DFT results

formula; space group; system; method; result
Li-Sc-Ni compound LiSc2Ni; P4/mmm, No. 123; at the lattice parameters of MgSc2Ni; AM05; "density of states N(E) averaged over approximately EF ± 0.2 eV 0.913 states/eV per atom; mean Fermi speed 2.811 10⁵ m/s"
ScGe2; Cmcm; +2% biaxial strain in the (001) plane, other dimensions held; r2SCAN; softest optical mode frequency at q = 0 (negative if unstable) 79.28 cm⁻¹
magnesium zinc tin oxide MgZnSnO4; Imma, No. 74; -; the study of doping limits (r²SCAN, against HSE06's band edges); "EC − EF at the n-type doping limit -0.29 eV; p-type pinning energy relative to the VBM 1.77 eV; lower of the n-type and p-type doping limits -0.29 eV"
Nb2MoSb2AsTe4; I-42m, No. 121; -; r²SCAN+rVV10; V/N 23 Å3/atom